PuZn2Cs2Te4 (space group C2/m, monoclinic) was studied in r2SCAN+rVV10, where its distance to the convex hull equals 60 meV/atom, its atomization energy per atom equals 3.10 eV per atom, its electronic density of states at the Fermi level N(E_F) equals 0.28 per eV per atom, its unrenormalized Sommerfeld coefficient γ_0 equals 6.03 mJ/(mol K²), its ρ equals 5.95 g/cm^3 and its formation energy with SOC equals -0.996 eV per atom.

Ni8MgCa3 (space group R3m, rhombohedral) was studied in r2SCAN, where its distance to the convex hull equals 4 meV/atom, its atomization energy per atom equals 3.89 eV per atom, its electronic density of states at the Fermi level N(E_F) equals 0.74 per eV per atom, its unrenormalized Sommerfeld coefficient γ_0 equals 21.0 mJ/(mol K²) and its ρ equals 5.87 g/cm^3.

Within r2SCAN, Au2ScCaSi2 (space group P-6m2, hexagonal) is found to have a distance to the convex hull of 11 meV/atom, an atomization energy per atom of 4.48 eV per atom, an electronic density of states at the Fermi level N(E_F) of 0.45 per eV per atom, an unrenormalized Sommerfeld coefficient γ_0 of 6.36 mJ/(mol K²), a ρ of 7.69 g/cm^3 and a formation energy with SOC of -0.792 eV per atom.

MgZr3 (space group P4/mmm) was studied in r2SCAN, where its distance to the convex hull equals 35 meV/atom, its atomization energy per atom equals 4.67 eV per atom, its electronic density of states at the Fermi level N(E_F) equals 0.97 per eV per atom, its unrenormalized Sommerfeld coefficient γ_0 equals 9.20 mJ/(mol K²) and its ρ equals 5.34 g/cm^3.

C15 Ir2Eu was studied in r2SCAN, where its distance to the convex hull equals 0.0 meV/atom, its atomization energy per atom equals 6.06 eV per atom, its electronic density of states at the Fermi level N(E_F) equals 1.42 per eV per atom, its unrenormalized Sommerfeld coefficient γ_0 equals 10.05 mJ/(mol K²), its ρ equals 16.13 g/cm^3 and its formation energy with SOC equals -0.607 eV per atom.

GaIr5Ti6 (space group C2/m, monoclinic) was studied in r2SCAN, where its distance to the convex hull equals 10 meV/atom, its atomization energy per atom equals 6.43 eV per atom, its electronic density of states at the Fermi level N(E_F) equals 0.25 per eV per atom, its unrenormalized Sommerfeld coefficient γ_0 equals 7.1 mJ/(mol K²), its ρ equals 12.15 g/cm^3 and its formation energy with SOC equals -0.874 eV per atom.

Within r2SCAN, AlPd4NiAs (space group P4/mmm, tetragonal) is found to have a distance to the convex hull of 35 meV/atom, an atomization energy per atom of 4.45 eV per atom, an electronic density of states at the Fermi level N(E_F) of 0.17 per eV per atom, an unrenormalized Sommerfeld coefficient γ_0 of 2.73 mJ/(mol K²) and a ρ of 9.46 g/cm^3.

AlZnPt2Ba (space group I-4m2, tetragonal) was studied in r2SCAN, where its distance to the convex hull equals 46 meV/atom, its atomization energy per atom equals 4.53 eV per atom, its electronic density of states at the Fermi level N(E_F) equals 0.42 per eV per atom, its unrenormalized Sommerfeld coefficient γ_0 equals 4.95 mJ/(mol K²), its ρ equals 9.80 g/cm^3 and its formation energy with SOC equals -0.807 eV per atom.

Mn3FePt12 (space group P4/mmm) was studied in r2SCAN, where its distance to the convex hull equals 2 meV/atom, its atomization energy per atom equals 5.62 eV per atom, its electronic density of states at the Fermi level N(E_F) equals 0.71 per eV per atom, its unrenormalized Sommerfeld coefficient γ_0 equals 27.0 mJ/(mol K²), its ρ equals 17.86 g/cm^3 and its formation energy with SOC equals -0.442 eV per atom.

Co5B16 (space group Pmma, orthorhombic) was studied in r2SCAN, where its distance to the convex hull equals 30 meV/atom, its atomization energy per atom equals 5.95 eV per atom, its electronic density of states at the Fermi level N(E_F) equals 0.20 per eV per atom, its unrenormalized Sommerfeld coefficient γ_0 equals 10.1 mJ/(mol K²) and its ρ equals 5.17 g/cm^3.

Within r2SCAN, Pd3Y4Ge (space group Pmm2, orthorhombic) is found to have a distance to the convex hull of 24 meV/atom, an atomization energy per atom of 5.01 eV per atom, an electronic density of states at the Fermi level N(E_F) of 0.68 per eV per atom, an unrenormalized Sommerfeld coefficient γ_0 of 12.80 mJ/(mol K²) and a ρ of 6.85 g/cm^3.

Within r2SCAN, Mn7Cr2Sc3 (space group C2, monoclinic) is found to have a distance to the convex hull of 72 meV/atom, an atomization energy per atom of 3.51 eV per atom, an electronic density of states at the Fermi level N(E_F) of 0.79 per eV per atom, an unrenormalized Sommerfeld coefficient γ_0 of 22.3 mJ/(mol K²) and a ρ of 5.10 g/cm^3.